the MoSe2(0001) [P63/mmc]/CdP2(110) [Pna21] heterointerface was studied in r²SCAN+rVV10 with HSE06 band edges, where its valence-band edge of MoSe2 above that of CdP2 equals -0.377 eV and its conduction-band edge of MoSe2 above that of CdP2 equals -1.09 eV.
the LuPO4(100) [I41/amd]/TiO2(110) [P42/mnm] heterointerface was studied in r²SCAN+rVV10 with HSE06 band edges, where its valence-band edge of LuPO4 above that of TiO2 equals -1.24 eV and its conduction-band edge of LuPO4 above that of TiO2 equals 3.68 eV.
Within r²SCAN+rVV10 with HSE06 band edges, F-43m BP(100) on Ia-3 Lu2O3(100) is found to have a valence-band edge of BP above that of Lu2O3 of 3.45 eV and a conduction-band edge of BP above that of Lu2O3 of -0.31 eV.
the AgLaOS(001) [P4/nmm]/AlGaAs2(001) [P-4m2] [zincblende (100)] heterointerface was studied in r²SCAN+rVV10 with HSE06 band edges, where its valence-band edge of AgLaOS above that of AlGaAs2 equals -0.63 eV and its conduction-band edge of AgLaOS above that of AlGaAs2 equals 0.01 eV.
F-43m GaP(110) on Fd-3m Ge(110) was studied in r²SCAN+rVV10 with HSE06 band edges, where its valence-band edge of GaP above that of Ge equals -1.11 eV and its conduction-band edge of GaP above that of Ge equals 0.428 eV. Measurements on the interface of Ge with GaP find a valence band offset of 0.8 eV (in size, (110) face, amorphous Ge on GaP(110), photoemission) and a conduction band offset of 0.77 eV (in size, (110) face, amorphous Ge on GaP(110), photoemission).
F-43m BN(110) on Pnna BiNbO4(010) was studied in r²SCAN+rVV10 with HSE06 band edges, where its valence-band edge of BN above that of BiNbO4 equals -2.08 eV and its conduction-band edge of BN above that of BiNbO4 equals -0.427 eV.
the Cs2ZrCl6(100) [Fm-3m]/BiVO4(010) [C2/c] heterointerface was studied in r²SCAN+rVV10 with HSE06 band edges, where its valence-band edge of Cs2ZrCl6 above that of BiVO4 equals 0.374 eV and its conduction-band edge of Cs2ZrCl6 above that of BiVO4 equals 2.16 eV.
Within r²SCAN+rVV10 with HSE06 band edges, the NaF(100) [Fm-3m]/AgYTe2(001) [P-421m] heterointerface is found to have a valence-band edge of NaF above that of AgYTe2 of -5.26 eV and a conduction-band edge of NaF above that of AgYTe2 of 2.14 eV.